First-principles data

compound & symmetry & method & remark & result \\
\hline
Br6 Li1 Tl2 V1 & P$\bar{1}$ & r²SCAN+U+rVV10 & - & magnetic moment per formula unit 0.00 μB \\
As4 Fe4 Zr5 & R3m & r²SCAN & - & magnetic moment 0.00 μB/formula unit \\
Be1 Pt1 Se3 & Cmcm & r²SCAN+rVV10 & - & magnetic moment 0.00 μB/formula unit \\
In1 O4 V1 & Cmcm & r²SCAN+U & - & magnetic moment 0.00 μB/formula unit \\
Co4 Nb1 Zn1 & F$\bar{4}$3m & r²SCAN & - & total spin moment 5.37 μB per formula unit \\
Co1 Mn1 Ti1 V1 & P4mm & GGA-PBEsol & - & total spin moment 0.76 μB/formula unit \\
Ga3 Pm2 Ru1 & P6$_{3}$/mmc & r²SCAN & 4f moments left out & net moment 0.00 μB/formula unit \\
Cl7 Co1 Fe1 Ho1 & P6$_{3}$mc & r²SCAN+U+rVV10 & 4f moments left out & total spin moment 0.00 μB per formula unit \\
Cr1 Fe1 O3 & R$\bar{3}$ & r²SCAN+U & - & total magnetic moment 2.0 μB/formula unit \\
B1 H4 Li1 & Cc & GGA-PBE & - & total spin moment 0.00 μB/formula unit \\
CuVN2 & I-42d & r²SCAN & - & net moment per formula unit 0.00 μB \\
Br1 O1 Tm1 & P4/nmm & HSE06+D3 & 4f moments left out & magnetic moment 0.00 μB per formula unit \\
Ba1 Fe2 O14 Si4 Sr2 & C2 & HSE & another spin order may be lower & net magnetic moment 10.00 μB per formula unit \\
NdBiSbO4Cl & I4/mmm & GGA-PBEsol & another spin order may be lower & magnetic moment per formula unit 2.94 μB \\
CoPt2Fe & P4/mmm & r²SCAN & - & magnetic moment 5.99 μB per formula unit \\
Cu1 O6 Te1 Zn2 & P2$_{1}$/c & r²SCAN & - & total spin moment per formula unit 0.00 μB \\
wolframite-type ScNbO4 & P2/c & r²SCAN+rVV10 & - & magnetic moment per formula unit 0.00 μB \\
Cr2 Ru3 Sn1 & P4/mmm & optB88-vdW & another spin order may be lower & magnetic moment 3.28 μB/formula unit \\
Mg1 Mn4 O22 Si8 & P$\bar{1}$ & r²SCAN+U & - & net magnetic moment 0.00 μB/formula unit \\
Mn1 Te2 & Pa$\bar{3}$ & r²SCAN & other calculations of this phase find no net moment & net magnetic moment 3.40 μB/formula unit \\
ZnSc3N2 & P63/mmc & r²SCAN & - & total magnetic moment per formula unit 0.2 μB \\
Ba2RuTaO6 & P4/mmm & DFT-LDA & another spin order may be lower & net magnetic moment 0.58 μB/formula unit \\
GeAs & C2/m & HSE06+D3 & - & net magnetic moment 0.00 μB/formula unit \\
Ni9 Pt28 & R$\bar{3}$ & r²SCAN & the magnetic order is undecided & net moment per formula unit 12.19 μB \\
Al1 Mn3 & Pm$\bar{3}$m & SOGGA & other calculations of this phase find no net moment & magnetic moment 4.55 μB/formula unit \\
Fe1 Ge3 Ir4 Sr2 & P$\bar{4}$m2 & v2-sregTM & another spin order may be lower & total magnetic moment 3.35 μB/formula unit \\
Ge2 Mn1 & C2/m & GGA-PBEsol & - & net moment 0.20 μB/formula unit \\
O4 V1 W1 & P2/m & r²SCAN & - & total spin moment 0.00 μB per formula unit \\
As2 La2 Mn1 Se2 Zn1 & P$\bar{4}$m2 & TM & not the ground state & total spin moment 0.00 μB per formula unit \\
rhombohedral LaFeO$_{3}$ & - & DFT-LDA & other calculations of this phase find no net moment & net magnetic moment 3.21 μB/formula unit \\
L21 Ni$_{2}$MnGa & - & r²SCAN & - & total spin moment 4.74 μB/formula unit \\
ZrRu2Si2 & I4/mmm & r²SCAN & - & total magnetic moment 0.00 μB per formula unit \\